DFT results

compound	space group	theory	result
orthorhombic InSr<sub>2</sub>Ge	Amm2	r2SCAN	unit cell volume (Z = 2) 259.8 Å³
hexagonal AuSe<sub>2</sub>	P6<sub>3</sub>/mmc	r2SCAN+SOC	unit-cell volume 146.2 Å³; number of formula units Z 2